Formula	Symmetry	Functional	Remark	Result
La-In-Sn-Bi compound LaInSnBi	Pmmm	r2SCAN+rVV10	metallic, and in good metals electrons carry most of the heat	B/G ratio 2.12; longitudinal speed of sound 3.32 km s⁻¹; shear sound velocity 1.79 km s⁻¹; Debye-averaged speed of sound 2.00 km s⁻¹; ΘD 195 K; minimum lattice contribution to the thermal conductivity 0.41 W/(m K)
TiSb3S8	R-3m	r2SCAN+rVV10	-	ω_max 352 cm⁻¹; ⟨ωph⟩ 195 cm⁻¹; Debye characteristic temperature from the first moment of the phonon spectrum 374 K; largest phonon DOS gap 0 cm⁻¹; zero-point vibrational energy 36.2 meV/atom; mass-specific isochoric heat capacity at 298 K 0.411 J g⁻¹ K⁻¹
Ca2ZnBiSb	Cmc21	r2SCAN+rVV10	-	average electron effective mass 0.32 m_0
W-Ni-Rh compound WNi2Rh	Pnma	r2SCAN	-	average interband ε₂ between 800 and 2500 nm 47